Computed values

We ran DFT-r2SCAN on orthorhombic Sc2ZrPdCu2Al3 in Amm2 and found that its B_0 is 117 GPa.